Within VASP (PBEsol with hybrid band edges), silicon containing 10^20.4 gallium atoms per cm³ and grown at 400 °C (remark: in holes, at the solubility limit) is found to have a base-10 logarithm of the doping limit per cm³ of 17.40.
germanium containing 10^20.2 gallium atoms per cm³ and grown at 650 °C was studied in HSE (25% exact exchange in Si, 33% in Ge) defect energies with mass action (remark: in holes, at the solubility limit), where its base-10 logarithm of the doping limit per cm³ equals 20.51.
Within our DFT code (r2SCAN), tantalum-doped WS2 containing 25 mol% MoS2, with a dopant concentration of 10^20.62 cm⁻³, after growth in 10^−4 bar of hydrogen at 1100 °C and anion share 1 followed by annealing at 675 °C (remark: hydrogen from H2 or its compound with the anion, whichever gives it the lower chemical potential; in holes, at the solubility limit) is found to have a base-10 logarithm of the doping limit per cm³ of 20.61.
Within our DFT code (r2SCAN), Ge-doped AlSb (10^18.7 cm⁻³) grown at 900 °C with an anion share of 0.4 (remark: in holes, at the solubility limit) is found to have a base-10 logarithm of the doping limit per cm³ of 20.02.
Within VASP (PBEsol), ZnTe doped to 10^18.3 cm⁻³ with nitrogen, grown at 1000 °C in 10^−1 bar of hydrogen with the anion chemical potential a fraction 0.45 of the way from the anion-poor to the anion-rich limit, and subsequently annealed at 500 °C (remark: in holes, at the solubility limit) is found to have a base-10 logarithm of the doping limit per cm³ of 18.81.
GaP with 35% GaAs, doped with 10^18.95 cm⁻³ Be, grown at 1000 °C with anion share 0.45 was studied in VASP (PBEsol) (remark: in holes, at the solubility limit), where its base-10 logarithm of the doping limit per cm³ equals 20.63.
Within VASP (PBEsol with hybrid band edges), germanium containing 10^18.9 aluminum atoms per cm³ and grown at 400 °C (remark: in holes, at the solubility limit) is found to have a base-10 logarithm of the doping limit per cm³ of 19.70.
Within our DFT code (r2SCAN), ZnTe, doped with 10^17 cm⁻³ As, grown at 1000 °C with anion share 0.5 (remark: in holes, at the solubility limit) is found to have a base-10 logarithm of the doping limit per cm³ of 20.23.